DFT results

When nitrogen substituting for oxygen in SrO₂ (Pnma) (4c (0.37, 0.25, 0.57)) is calculated with r2SCAN with HSE06 band edges, the unpaired electrons (charge +1) is 0.00, the unpaired electrons (charge 0) is 1 and the unpaired electrons (charge -1) is 0.00. We ran r2SCAN with HSE06 band edges on Cu on Zr's site in monoclinic ZrO2 (P21/c) and found that its unpaired electrons (charge +3) is 0.00, its unpaired electrons (charge +2) is 1, its unpaired electrons (charge +1) is 0.00, its unpaired electrons (charge -2) is 1 and its unpaired electrons (charge -3) is 0.00. When nitrogen substituting for oxygen in orthorhombic SrSnO₃ (Pnma) (on the 8d position, fractional coordinates 0.22, 0.54, 0.72) is calculated with r2SCAN with HSE06 band edges, the unpaired electrons (charge +1) is 2, the unpaired electrons (charge 0) is 1 and the unpaired electrons (charge -1) is 0.00. We ran r2SCAN with HSE06 band edges on magnesium substituting for aluminum in BaAl(BO₃)F₂ (P6̄2c) and found that its unpaired electrons (charge +1) is 2, its unpaired electrons (charge 0) is 1 and its unpaired electrons (charge -1) is 0.00. When Ti on Nb's site in AgNb3O8 (Ibam) (site 8j at 0.24 0.23 0) is calculated with r2SCAN with HSE06 band edges, the unpaired electrons (charge +1) is 0.00, the unpaired electrons (charge 0) is 1 and the unpaired electrons (charge -1) is 0.00. We ran r2SCAN with HSE06 band edges on an aluminum antisite on the tellurium site in ScAlTeO₆ (P3̄1c) (remark: further charges may be stable) and found that its unpaired electrons (charge 0) is 3, its unpaired electrons (charge -2) is 1 and its unpaired electrons (charge -3) is 0.00. When Zn vacancy in ZnBe3Te4 (P-43m) is calculated with r2SCAN with HSE06 band edges (remark: further charges may be stable), the unpaired electrons (charge 0) is 0.00, the unpaired electrons (charge -1) is 1 and the unpaired electrons (charge -2) is 0.00. When an iodine antisite on the oxygen site in laurionite-type Ba(OH)I is calculated with r2SCAN+rVV10 with HSE06 band edges, the unpaired electrons (charge +1) is 0.00, the unpaired electrons (charge 0) is 1 and the unpaired electrons (charge -1) is 0.00. When nitrogen substituting for oxygen in Ba₂Bi₂O₅ (P2₁/c) (2a (0, 0, 0)) is calculated with r2SCAN with HSE06 band edges (remark: further charges may be stable), the unpaired electrons (charge +3) is 2 and the unpaired electrons (charge -1) is 0.00. When antimony substituting for germanium in BaCu₆Ge₂S₈ (Pbcm) (4c (0.01, 0.25, 0)) is calculated with r2SCAN with HSE06 band edges, the unpaired electrons (charge +1) is 0.00, the unpaired electrons (charge 0) is 1 and the unpaired electrons (charge -1) is 0.00. We ran r2SCAN with HSE06 band edges on chromium substituting for copper in Cu₂HgGeSe₂S₂ (C2) (remark: further charges may be stable) and found that its unpaired electrons (charge +1) is 4. We ran r2SCAN with HSE06 band edges on F on O's site in SrSc2O4 (Pnma) (site 4c at 0.38 0.25 0.52) (remark: further charges may be stable) and found that its unpaired electrons (charge +1) is 0.00 and its unpaired electrons (charge 0) is 1.